With r2SCAN, we obtain for SrCu2GeS4 (space group P3221) a theoretical minimum direct band gap of 1.55 eV.
With r2SCAN+rVV10, we obtain for the (111) surface of Cs2P3 (space group Fmmm) (ending in Cs over P, Cs and P, from the bulk band edges) a VBM depth below vacuum of 2.5 eV.
With PET-OMat-S (machine-learned potential), we obtain for cadmium diarsenide (CdAs$_2$) (space group I4$_1$22, No. 98) a direction-averaged lattice contribution to the thermal conductivity at 300 K of 1.916 W/mK, a lattice thermal conductivity κ$_⊥$ (normal to c) at 300 K of 1.427 W/mK, a c-axis lattice thermal conductivity at 300 K of 2.896 W/mK and an orientation-averaged phonon thermal conductivity at 300 K for isotopically pure material of 1.925 W/mK.
Calculations on Pd$_4$Au$_2$Ga (space group P1, No. 1) with r2SCAN yield a ρλ product along the least favorable axis of 18.7 ×10⁻¹⁶ Ω m².
With r2SCAN, we obtain for a random mixed crystal of SrCu$_{0.5}$Ag$_{0.5}$As (space group P6$_3$/mmc, No. 194) a volume per atom of 24 A^3/atom.
With r2SCAN+rVV10, we obtain for Mg2GeI6 (space group P-31m) a first moment of the normalized magnesium partial phonon density of states of 188 cm^-1, a first moment of the normalized germanium partial phonon density of states of 109 cm^-1 and a first moment of the normalized iodine partial phonon density of states of 78 cm^-1.
Calculations on Mg$_2$AuBi (space group P4/mmm, No. 123) with r2SCAN yield a D(E$_F$) of 0.31 per eV per atom.
Calculations on the neutral vanadium vacancy in MgVO$_2$ (space group C2/m, No. 12) (supercell of 32 atoms) with HSE06 yield a theoretical max. energy gap near E$_F$ of 0.963 eV, a theoretical electronic gap between occupied and empty levels of 0.000 eV, a net spin magnetization integrated over the cell of 3 μ_B and a largest on-site spin moment of 2.564 μ_B.
With r2SCAN+rVV10, we obtain for AgTcH2Cl8 (space group P-1) an energy separation to the next valence band of the same spin of 0.02 eV.
With r2SCAN, we obtain for the (221) surface of CaPb3 (space group Pm-3m) a surface formation energy of 0.5 J m-2.
Calculations on Er3Ru4Ge13 (space group Pm-3n) with r2SCAN yield a 11 component of the elastic stiffness tensor in Voigt notation of 215 GPa, a 12 component of the elastic stiffness tensor in Voigt notation of 75.8 GPa and a 44 component of the elastic stiffness tensor in Voigt notation of 56.1 GPa.
Calculations on amorphous Sb24Ge17Si15Se44 with HSE06 (remark: a learned potential made the glass) yield a theoretical E$_g$ excluding tail states of 1.797 eV.